formula & space group & system & functional & remark & result \\
\hline
cubic PtCuAl₂ intermetallic & Fm3̄m, cubic & - & r2SCAN meta-GGA & - & incompressibility 173 GPa \\
Mn2VSe6 & C2/m & at 600 K & r2SCAN+rVV10 & metallic, and in good metals electrons carry most of the heat; the lattice part leaves out scattering by electrons, so may be too high & single-grain lattice thermal conductivity κl (a axis, 100 nm grain) 1.2 W/(m·K); single-grain lattice thermal conductivity κl (b axis, 100 nm grain) 3.1 W/(m·K); κL ∥ c (within one 100 nm grain) 1.1 W/(m·K) \\
orthorhombic VWAl intermetallic & Cmcm, orthorhombic & - & r2SCAN meta-GGA & - & 3d orbital population per V atom (occupied states) 3.9; centre of gravity of the occupied V 3d states with respect to the Fermi energy -1.91 eV; 5d orbital population per W atom (occupied states) 5.1; centre of gravity of the occupied W 5d states with respect to the Fermi energy -2.46 eV; 3p orbital population per Al atom (occupied states) 2.3; centre of gravity of the occupied Al 3p states with respect to the Fermi energy -4.02 eV \\
rhombohedral AgInSe₂ (silver indium selenide) & R3̄m, rhombohedral & electrons & r2SCAN + spin-orbit coupling & The undoped crystal's own electrons and holes change the coefficient by 10 μV/K or more up to 10²⁰ per cm³ at 300 K, up to 10²⁰ at 600 K and up to 10²⁰ at 900 K, and the second set's often at heavier doping and lower temperature too. Those values, of which some even have their sign reversed, hang on the overlap, and on giving electrons and holes the same relaxation time. r2SCAN can close a real gap. HSE06 gives these bands a gap of 0.15 eV & thermoelectric power (TEP) at 600 K with doping of 1e+18 per cubic centimetre 37 μV/K; thermoelectric power (TEP) at 600 K with doping of 1e+19 per cubic centimetre 35 μV/K; thermoelectric power (TEP) at 600 K with doping of 1e+20 per cubic centimetre 16 μV/K; thermoelectric power (TEP) at 600 K with doping of 1e+21 per cubic centimetre -40 μV/K \\
tetragonal Zr₃Ni₂Ru intermetallic & P4/mmm, tetragonal & - & r2SCAN meta-GGA & - & small-sphere absorption in water over the 400–700 nm range 14 μm²/μm³; small-sphere absorption in water over the 700–1350 nm range 5.5 μm²/μm³ \\
Sr9Cu2Zn4O14 & C2/m & - & r2SCAN meta-GGA & - & ν of the strongest IR band 260 cm⁻¹; maximum IR mode intensity 2485 km/mol; combined IR intensity of all vibrational modes 15150 km/mol; highest infrared-active longitudinal optical mode frequency 676 cm⁻¹ \\
Pd3PtSn4 & Pm & - & GGA-PBEsol & - & formation energy per atom -0.57 eV/atom \\
cubic YMg(100) deposited on monoclinic Ba₂Bi₂O₅(100) & - & - & r2SCAN+rVV10 & - & shortest distance across the interface 1.98 Å; interfacial dipole energy -0.188 eV \\